{"compound": "La₂MoO₅", "space_group": "No. 87", "system": "(211) surface, 4 O termination above MoO, from the bulk band edges", "method": "r²SCAN+U", "surface IP [eV]": 4.96}
{"compound": "K₃LiP₂O₇", "space_group": "No. 20", "system": "(110) surface, O termination above Li and O, from the bulk band edges", "method": "r2SCAN meta-GGA", "surface IP [eV]": 6.06}
{"compound": "diamond (carbon)", "system": "(110) surface, half a plane of C termination above C, from the bulk band edges", "method": "HSE06 hybrid DFT", "surface IP [eV]": 6.17, "measured": "C (diamond, Fd-3m): surface ionisation energy = 6.02 eV (298 K, photoelectric threshold)"}
{"compound": "Mg₂Ga₂SeS₄", "space_group": "No. 164", "system": "(0001) surface, S termination above Ga, from the bulk band edges", "method": "r²SCAN+rVV10", "surface IP [eV]": 5.08}
{"compound": "Mg₂IrH₅", "space_group": "No. 129", "system": "(101) surface", "method": "r2SCAN meta-GGA", "surface IP [eV]": 3.30}
{"compound": "Na₂Zn₂O₃", "space_group": "No. 96", "system": "(110) surface", "method": "r2SCAN meta-GGA", "surface IP [eV]": 4.33}
{"compound": "CuCd₂GaTe₄", "space_group": "No. 121", "system": "(101) surface, half a plane of Cu termination above Te, from the bulk band edges", "method": "r²SCAN+rVV10", "surface IP [eV]": 5.03}
{"compound": "BaCu2Te2", "space_group": "Pnma", "system": "(001) surface, ending in Ba over Te, from the bulk band edges", "method": "r²SCAN+rVV10", "surface IP [eV]": 3.02}
{"compound": "ZrF₄ (zirconium tetrafluoride)", "space_group": "No. 14", "system": "(001) surface, F termination above F and Zr, from the bulk band edges", "method": "r2SCAN meta-GGA", "surface IP [eV]": 11.58}
{"compound": "Cu2GeTe3", "space_group": "Pnma", "system": "(010) surface", "method": "r2SCAN meta-GGA", "surface IP [eV]": 4.67}
{"compound": "ordered CsHg₀.₇₅Zn₀.₂₅In₀.₅Al₀.₅Te₃", "space_group": "No. 15", "system": "(001) surface", "method": "r2SCAN meta-GGA", "surface IP [eV]": 4.52}
{"compound": "Ga₂AlAsSe₃", "space_group": "No. 8", "system": "(010) surface, 5.8 Å film", "method": "r2SCAN meta-GGA", "remark": "doubtful: the cell's symmetry or starting geometry may have kept it from a lower structure", "surface IP [eV]": 5.18}